DFT results

| compound | symmetry | system | theory | surface EA [eV] |
|---|---|---|---|---|
| Ba3P2 | Ia-3 | (332) surface, ending in 2 Ba (out of Ba5P2) over Ba, half a plane of P, Ba, 2 P and Ba, from the bulk band edges | HSE06 | 1.34 |
| CdNiF4 | Cmmm | (100) surface plane, 10.4 Å thin film | r2SCAN+rVV10 | 5.73 |